DFT results

Crystal	Space group	Theory	States at Fermi level with spin-orbit coupling [per eV per atom]
TcThAsN	P4/nmm	r²SCAN	0.30